Calculated properties

YGe₃ (010) on a cubic La (110) substrate
functional: r2SCAN+rVV10
d_min (film–substrate): 2.94 Å
contact potential difference Φ(film) − Φ(substrate): 2.22 eV

bcc W (110) on a CuInSe₂ (101) substrate
functional: r2SCAN+rVV10
d_min (film–substrate): 2.48 Å
interface dipole Δ: 0.0248 eV

I4/mmm HfH2(101) on P41212 SiO2(100), fit 2
functional: r2SCAN+rVV10
d_min (film–substrate): 1.95 Å

Co₂Si (100) on an AlP (110) substrate
functional: r2SCAN+rVV10
d_min (film–substrate): 2.11 Å
interface dipole Δ: -0.87 eV

CuAu₃ (111) on a SrMg₂Sb₂ (0001) substrate
functional: r2SCAN+rVV10
d_min (film–substrate): 2.64 Å
interface dipole Δ: 1.76 eV

LaCuOSe (100) on a CaPtO₃ (010) substrate
functional: r2SCAN+rVV10
d_min (film–substrate): 2.23 Å
interface dipole Δ: 3.19 eV

I4/mmm WSi2(001) on P-31m SrSb2O6(10-12)
functional: r2SCAN+rVV10
d_min (film–substrate): 1.64 Å
interface dipole Δ: 0.14 eV

BaPd (010) on an InGaAs₂ (100) [zincblende (110)] substrate
functional: r2SCAN+rVV10
d_min (film–substrate): 2.43 Å
interface dipole Δ: -2.17 eV